{"formula": "CdTe6Zn5", "sg": "P31m", "xc": "PET-OMAD-S (machine-learned potential)", "volume of the unit cell (12 atoms) [Å³]": 347.8}